Compound; Space group; Method; Result
orthorhombic Al-Ni-Cu compound AlNiCu; Imma; r2SCAN+rVV10; cell volume (Z = 4) 146.0 Å³
CoNi5; P-6m2; EAM (force field); "cell volume (Z = 1) 66.04 Å³; volume per atom 11.01 Å³"
Rh4PbBi; P-6m2; r2SCAN; cell volume (6 atoms) 101.7 Å³
monoclinic Ti₃SiO₈; C2/m; PET-OMAD-S (machine-learned potential); "cell volume 232.0 Å³; number of formula units Z 2; volume per atom 9.665 Å³"
tetragonal MgTe (magnesium telluride); P4₂/mnm; PET-MAD-S 1.6+D3(BJ) (machine-learned potential); "cell volume (8 atoms) 276.7 Å³; volume per atom 34.59 Å³"
CoPt; Pm-3m; EAM (force field); "cell volume 24.86 Å³; number of atoms in the cell 2"
rhombohedral Ge₄As₂Te₇; R3̄m; r2SCAN+rVV10; cell volume (hexagonal axes, 39 atoms) 1059 Å³
hexagonal V-Sn compound VSn₂; P6₄22; BEEF-vdW; "cell volume 182.0 Å³; number of atoms in the cell 9; volume per atom 20.22 Å³"